HgZnTe2 (space group Pmn21), electrons by r²SCAN with spin–orbit coupling (remark: The undoped crystal's own electrons and holes change the coefficient by 10 μV/K or more up to 10¹⁸ per cm³ at 900 K, and the second set's often at heavier doping and lower temperature too. Those values hang on the gap, and on giving electrons and holes the same relaxation time. r2SCAN usually makes a gap too narrow. HSE06 gives these bands a gap of 0.69 eV) => highest power factor normalised by the relaxation time at 900 K with a Seebeck coefficient of magnitude no less than 100 microvolts per K 4.1 ×10¹⁰ W/(m K² s)
ZnSrAsF (space group P4/nmm, No. 129), conduction-band electrons by r²SCAN with spin–orbit coupling (remark: The undoped crystal's own electrons and holes change the coefficient by 10 μV/K or more up to 10¹⁸ per cm³ at 900 K, and the second set's often at heavier doping and lower temperature too. Those values hang on the gap, and on giving electrons and holes the same relaxation time. r2SCAN usually makes a gap too narrow. HSE06 gives these bands a gap of 1.42 eV) => highest power factor normalised by the relaxation time at 300 K 4.5 ×10¹⁰ W/(m K² s), highest power factor normalised by the relaxation time at 600 K 11 ×10¹⁰ W/(m K² s), highest power factor normalised by the relaxation time at 900 K 17 ×10¹⁰ W/(m K² s)
NaErPO₄F (space group C2/m, No. 12), free holes by r²SCAN with spin–orbit coupling (remark: The holes are so heavy that they may hop rather than move in bands, which the calculation assumes) => highest power factor normalised by the relaxation time at 300 K 15 ×10¹⁰ W/(m K² s), highest power factor normalised by the relaxation time at 600 K 16 ×10¹⁰ W/(m K² s), highest power factor normalised by the relaxation time at 900 K 17 ×10¹⁰ W/(m K² s)
SbAsSe₃ (space group P2₁/m, No. 11), free holes by HSE06 with spin–orbit coupling => highest power factor normalised by the relaxation time at 300 K 18 ×10¹⁰ W/(m K² s), highest power factor normalised by the relaxation time at 600 K 33 ×10¹⁰ W/(m K² s), highest power factor normalised by the relaxation time at 900 K 43 ×10¹⁰ W/(m K² s)
6H-SiC, free holes by r²SCAN with spin–orbit coupling => highest power factor normalised by the relaxation time at 300 K 12 ×10¹⁰ W/(m K² s)
barium tungsten sulfide Ba₂WS₅ (space group I4mm, No. 107), free holes by r²SCAN with spin–orbit coupling (remark: The undoped crystal's own electrons and holes change the coefficient by 10 μV/K or more up to 10¹⁸ per cm³ at 600 K and up to 10¹⁹ at 900 K, and the second set's often at heavier doping and lower temperature too. Those values hang on the gap, and on giving electrons and holes the same relaxation time. r2SCAN usually makes a gap too narrow. HSE06 gives these bands a gap of 1.20 eV) => highest power factor normalised by the relaxation time at 300 K 4.9 ×10¹⁰ W/(m K² s), highest power factor normalised by the relaxation time at 600 K 16 ×10¹⁰ W/(m K² s), highest power factor normalised by the relaxation time at 900 K 30 ×10¹⁰ W/(m K² s)
Ti₆Ba₂O₁₁N₂ (space group Cm, No. 8), conduction-band electrons by r²SCAN with spin–orbit coupling => highest power factor normalised by the relaxation time at 300 K 6.3 ×10¹⁰ W/(m K² s), highest power factor normalised by the relaxation time at 600 K 11 ×10¹⁰ W/(m K² s), highest power factor normalised by the relaxation time at 900 K 17 ×10¹⁰ W/(m K² s)
NaBH4 (space group P42/nmc), electrons by r²SCAN with spin–orbit coupling => highest power factor normalised by the relaxation time at 300 K with a Seebeck coefficient of magnitude no less than 100 microvolts per K 13 ×10¹⁰ W/(m K² s)
CdCuAgSiSe₄ (space group I4̄, No. 82), free holes by HSE06 with spin–orbit coupling => highest power factor normalised by the relaxation time at 300 K with a Seebeck coefficient of magnitude no less than 100 microvolts per K 14 ×10¹⁰ W/(m K² s)
B1 NaCl, free holes by r²SCAN with spin–orbit coupling => highest power factor normalised by the relaxation time at 300 K 15 ×10¹⁰ W/(m K² s), highest power factor normalised by the relaxation time at 600 K 43 ×10¹⁰ W/(m K² s), highest power factor normalised by the relaxation time at 900 K 62 ×10¹⁰ W/(m K² s)
LaSb₃O₉ (space group Cmcm, No. 63), conduction-band electrons by r²SCAN with spin–orbit coupling => highest power factor normalised by the relaxation time at 300 K 2.5 ×10¹⁰ W/(m K² s), highest power factor normalised by the relaxation time at 600 K 7.2 ×10¹⁰ W/(m K² s), highest power factor normalised by the relaxation time at 900 K 13 ×10¹⁰ W/(m K² s)
intermetallic TiRuIrGa (space group F4̄3m, No. 216), free holes by r²SCAN with spin–orbit coupling (remark: The undoped crystal's own electrons and holes change the coefficient by 10 μV/K or more up to 10¹⁹ per cm³ at 300 K, up to 10²⁰ at 600 K and up to 10²⁰ at 900 K, and the second set's often at heavier doping and lower temperature too. Those values hang on the gap, and on giving electrons and holes the same relaxation time. HSE06 gives these bands a gap of 0.52 eV) => highest power factor normalised by the relaxation time at 300 K 5.2 ×10¹⁰ W/(m K² s), highest power factor normalised by the relaxation time at 600 K 15 ×10¹⁰ W/(m K² s), highest power factor normalised by the relaxation time at 900 K 25 ×10¹⁰ W/(m K² s)
Y₂OS₂ (space group P2₁/c, No. 14), free holes by r²SCAN with spin–orbit coupling => highest power factor normalised by the relaxation time at 300 K 7.2 ×10¹⁰ W/(m K² s), highest power factor normalised by the relaxation time at 600 K 18 ×10¹⁰ W/(m K² s), highest power factor normalised by the relaxation time at 900 K 28 ×10¹⁰ W/(m K² s)
barium strontium titanium oxide Ba₂SrTi₂O₇ (space group I4/mmm, No. 139), free holes by r²SCAN with spin–orbit coupling => highest power factor normalised by the relaxation time at 300 K 22 ×10¹⁰ W/(m K² s), highest power factor normalised by the relaxation time at 600 K 38 ×10¹⁰ W/(m K² s), highest power factor normalised by the relaxation time at 900 K 49 ×10¹⁰ W/(m K² s)
Ag₆GeO₈S (space group I4₁/amd, No. 141), conduction-band electrons by r²SCAN with spin–orbit coupling (remark: The undoped crystal's own electrons and holes change the coefficient by 10 μV/K or more up to 10¹⁹ per cm³ at 300 K, up to 10²⁰ at 600 K and up to 10²⁰ at 900 K, and the second set's often at heavier doping and lower temperature too. Those values hang on the gap, and on giving electrons and holes the same relaxation time. r2SCAN can close a real gap. HSE06 gives these bands a gap of 0.78 eV) => highest power factor normalised by the relaxation time at 300 K 2.9 ×10¹⁰ W/(m K² s), highest power factor normalised by the relaxation time at 900 K 15 ×10¹⁰ W/(m K² s)
Sr3TeS2 (space group P-3m1), holes by HSE06 with spin–orbit coupling => highest power factor normalised by the relaxation time at 300 K 4.1 ×10¹⁰ W/(m K² s), highest power factor normalised by the relaxation time at 600 K 7.9 ×10¹⁰ W/(m K² s), highest power factor normalised by the relaxation time at 900 K 12 ×10¹⁰ W/(m K² s)